First-principles data

We ran r²SCAN on orthorhombic Fe5 Mn1 (space group No. 65) and found that its elastic stiffness C44 is 121 GPa, its elastic stiffness C55 is 110 GPa and its elastic stiffness C66 is 23.4 GPa.
When the point defect Li_Sr in rhombohedral B6 Ca1 Hf1 O18 Sr6 (space group No. 148) is calculated with r²SCAN with HSE06 band edges (remark: further charges may be stable), the FWHM at 300 K of the luminescence from electron capture by a centre of charge 0 is 0.84 eV.
When Hf2CN4 (space group P-3m1) is calculated with M11-L, the me* is 0.89 m_e.
We ran r²SCAN on orthorhombic Ru1 Si1 Zr1 (space group No. 62) and found that its PDOS(EF) of zirconium 4d orbitals per eV per atom of Zr is 0.38, its PDOS(EF) of ruthenium 4d orbitals per eV per atom of Ru is 0.34 and its PDOS(EF) of silicon 3p orbitals per eV per atom of Si is 0.12.
We ran PBEsol on InAl3P3As (space group Amm2) (remark: without LO-TO splitting) and found that its highest optical phonon frequency at Γ is 414 cm⁻¹.
We ran r²SCAN+rVV10 on Ba5LaS6 (space group C2/m) and found that its Drude plasma energy ħΩ_p is 2.37 eV, its root-mean-square Fermi velocity is 5.30 ×10⁵ m/s, its ρλ is 47.7 ×10⁻¹⁶ Ω m², its minimum unscreened plasma frequency is 2.20 eV, its largest principal plasma frequency is 2.65 eV and its electrical resistivity times electron mean free path (ρ·λ) for transport along the best axis is 39.3 ×10⁻¹⁶ Ω m².
When monoclinic C3 Eu2 O9 (space group No. 5) is calculated with HSE06, the calculated energy band gap is 3.08 eV.
We ran HSE06 + SOC on valence-band holes in tetragonal Cs2 O12 Sr1 V4 (space group No. 123) and found that its peak relaxation-time-normalized power factor at 300 K is 7.3 ×10¹⁰ W/(m K² s), its peak relaxation-time-normalized power factor at 600 K is 17 ×10¹⁰ W/(m K² s) and its peak relaxation-time-normalized power factor at 900 K is 27 ×10¹⁰ W/(m K² s).
When orthorhombic PdS2 (space group No. 61) (structure from r2SCAN relaxation) is calculated with r²SCANh, the calculated smallest direct gap is 1.82 eV.
We ran r²SCAN+rVV10 on tetragonal Cd3 Mg2 S4 Te1 (space group No. 119) (at T = 300 K) and found that its lattice thermal conductivity κL of an individual 100 nm crystallite along the a axis is 3.4 W/(m·K), its lattice thermal conductivity κL of an individual 100 nm crystallite along the b axis is 3.4 W/(m·K) and its grain-interior phonon thermal conductivity parallel to c at 100 nm grain size is 0.65 W/(m·K).
We ran r²SCAN on HgCdS2 (space group R3m) (remark: without LO-TO splitting) and found that its highest optical phonon frequency at Γ is 291 cm⁻¹.
When hexagonal Be1 Cr1 Dy3 S7 (space group No. 173) is calculated with r²SCAN, the average Bader volume per Dy atom is 15.6 Å³, the average Bader volume per Be atom is 2.0 Å³, the average Bader volume per Cr atom is 9.4 Å³ and the average Bader volume per S atom is 25.6 Å³.
When tetragonal Al3 Ba2 Ga1 In4 (space group No. 115) is calculated with r²SCAN, the density of states at the Fermi level is 0.25 per eV per atom.
When CaZn2P2 (space group P-3m1) is calculated with r²SCAN, the minimum Zn–P interatomic distance is 2.42 Å and the minimum Ca–P interatomic distance is 2.93 Å.
When rhombohedral Ba1 O7 P2 Rb2 (space group No. 155) is calculated with r²SCAN, the Ba quadrupolar coupling constant CQ (absolute value) is 68.4 MHz, the highest ν_NQR(Ba) is 34.2 MHz, the P-site Vzz is 7.87 ×10²¹ V/m² and the P quadrupolar asymmetry parameter ηQ is 0.00.
When S substituting for Se (site 2 of 2) in Ba4Se2IBr (space group P2/m) (1 in 8) is calculated with r²SCAN, the substitutional energy is -0.16 eV.